## Ba2Ti3Se8 (C2/m)
DFT-PBEsol results
cell volume V (Z = 2): 710.9 Å³
volume per atom: 27.34 Å³

## AgO (I41/a)
DFT-r2SCAN results
cell volume V (Z = 16): 430.1 Å³
volume per atom: 13.44 Å³

## Ta2Mn (I4/mmm)
mBEEF results
cell volume V (Z = 2): 90.35 Å³

## PdFe3F8 (P1)
PBE+U results
cell volume V (12 atoms): 145.0 Å³

## Cd8Te3Se4S (Cm)
DFT-r2SCAN results
cell volume V: 983.2 Å³
number of atoms in the cell: 32

## Ta4Re3C4 (I4/mmm)
DFT-PBEsol results
cell volume V: 264.4 Å³
number of atoms in the cell: 22

## La4AsPBr4 (C2/m)
vdW-DF-cx results
cell volume V: 629.2 Å³
number of atoms in the cell: 20

## La3Ga5NbO14 (C2)
DFT-r2SCAN results
cell volume V: 609.5 Å³
number of atoms in the cell: 46
volume per atom: 13.25 Å³

## CsTaI6 (C2/m)
DFT-r2SCAN results
cell volume V (Z = 2): 784.4 Å³

## ZrTaAg8 (C2/m)
DFT-r2SCAN results
cell volume V: 352.9 Å³
number of atoms in the cell: 20

## KYSiS4 (P2_1)
r²SCAN+rVV10 results
cell volume V: 338.0 Å³
number of formula units Z: 2

## InGa2AlAsN3 (Cm)
PET-OMAD-S (machine-learned potential) results
cell volume V: 258.7 Å³
number of formula units Z: 2

## Tb18RuOs35Si36 (C2)
DFT-r2SCAN results
cell volume V: 3004 Å³
number of formula units Z: 2

## Na2HgI4 (Fd-3m)
r²SCAN+rVV10 results
cell volume V (Z = 8): 2083 Å³

## PbSnGe2Te4 (R3m)
DFT-HSE06 results
cell volume V (hexagonal axes): 735.1 Å³
number of atoms in the cell: 24

## Fe5NiTe6 (P-3m1)
DFT (LDA) results
remark: doubtful: it relaxed to a cell whose proportions differ from the given one's by over 8%
cell volume V (12 atoms): 197.1 Å³

## Cd2OS (I-42d)
vdW-DF2 results
cell volume V: 363.6 Å³
number of atoms in the cell: 16

## TiMoIr3Co3 (P-4m2)
DFT-r2SCAN results
cell volume V (Z = 1): 103.2 Å³

## CaCo3B2 (P6/mmm)
DFT-r2SCAN results
cell volume V (6 atoms): 63.30 Å³

## NaClF (I4/mmm)
BLYP results
cell volume V: 224.6 Å³
number of formula units Z: 4

## Pd2Pt2SiGe3 (Pm)
DFT-PBEsol results
cell volume V: 125.7 Å³
number of atoms in the cell: 8

## IrNiGeSi (Pmn2_1)
DFT-PBE results
cell volume V: 114.2 Å³
number of formula units Z: 2

## KCuH2 (I-42d)
MACE-MPA-0 (machine-learned potential) results
cell volume V: 226.9 Å³
number of formula units Z: 4

## RuPd2NiGe2 (P-4m2)
PET-OMat-S (machine-learned potential) results
cell volume V (6 atoms): 88.32 Å³
volume per atom: 14.72 Å³

## RbGeCl3 (Ama2)
HSEsol results
cell volume V (Z = 4): 621.2 Å³
volume per atom: 31.06 Å³

## AgZnGaSe3 (Cm)
r²SCAN+rVV10 results
cell volume V: 285.7 Å³
number of atoms in the cell: 12
volume per atom: 23.81 Å³

## InAgCu6Ni4Sn4 (C2/m)
DFT-PBEsol results
cell volume V: 462.4 Å³
number of atoms in the cell: 32

## cubic Laves phase ZrCr2
optB88-vdW results
cell volume V (24 atoms): 359.8 Å³

## TiSn4S10 (C2/m)
PBE+D3(BJ) results
cell volume V: 650.7 Å³
number of atoms in the cell: 30

## thorium dioxide (ThO2) (P4_2/mnm)
r²SCAN+rVV10 results
cell volume V (Z = 2): 102.9 Å³

## Ba2(CN2)Br2 (C2/m)
r²SCAN+rVV10 results
cell volume V: 367.2 Å³
number of atoms in the cell: 14

## Y5SnS4 (I4/m)
DFT-PBEsol results
cell volume V: 442.2 Å³
number of formula units Z: 2